formula	symmetry	method	remark	result
RuCo	R$\bar{3}$m	GGA-PBE	not the ground state; doubtful	total spin moment per formula unit 1.03 μB
CaFe$_{2}$B$_{2}$O$_{6}$	I4/mcm	PBE+U	-	total spin moment 0.00 μB/formula unit
BaTmCuFeO$_{5}$	P4mm	r²SCAN	4f moments left out	magnetic moment 0.00 μB/formula unit
Co$_{3}$Ni$_{3}$Al$_{5}$Ge	Cmm2	r²SCAN	another spin order may be lower	magnetic moment 2.59 μB/formula unit
SrMn2As2	P-3m1	r²SCAN	-	magnetic moment 0.00 μB/formula unit
MgNiF4	Cmmm	GGA-PBE	other calculations of this phase find no net moment	net moment 2.00 μB/formula unit
Ni$_{4}$Pd$_{4}$Te	I4/mmm	r²SCAN	-	total spin moment 3.21 μB per formula unit
Be$_{4}$Se$_{3}$S	P$\bar{4}$m2	r2SCAN+rVV10	-	total magnetic moment 0.00 μB/formula unit
GdIrO$_{3}$	Imma	r²SCAN	the magnetic order is undecided	magnetic moment 1.0 μB per formula unit
Ho$_{3}$Au$_{4}$Sb$_{4}$	P$\bar{4}$3m	r²SCAN	4f moments left out	M$_{tot}$ per f.u. 0.00 μB
Mg$_{3}$CuO$_{4}$	C2/m	GGA-PBE	other calculations of this phase find no net moment	total spin moment 1.00 μB/formula unit
BaSr2Tc2O7	I4/mmm	HSE	-	M$_{tot}$ per f.u. 0.00 μB